With r²SCAN+U, we obtain for spinel LiCr$_{2}$O$_{4}$ a magnetic moment per formula unit of 5.00 μB.
Calculations on RuIn2 (space group Fm-3m) with r²SCAN yield a total magnetic moment of 0.00 μB/formula unit.
Calculations on Fe$_{4}$PtPd$_{2}$Ni$_{3}$ (space group P4mm, #99) with PBEsol (remark: another spin order may be lower) yield a total magnetic moment per formula unit of 13.73 μB.
Calculations on Li3FeN2 (space group Pmna) with r²SCAN yield a magnetic moment per formula unit of 0.00 μB.
Calculations on AlI3 (space group P21/c) with r²SCAN+rVV10 yield a magnetic moment of 0.00 μB per formula unit.
Calculations on CoZr$_{2}$S$_{4}$ (space group Cm, #8) with r²SCAN yield a total spin moment of 1.00 μB/formula unit.
Calculations on CrZrHfN3 (space group I4mm) with PBEsol (remark: another spin order may be lower) yield a total spin moment of 2.49 μB/formula unit.
Calculations on Ce$_{2}$BiO$_{2}$ (space group I4/mmm, #139) with SCAN (remark: other calculations of this phase find no net moment) yield a total magnetic moment per formula unit of 1.45 μ_B.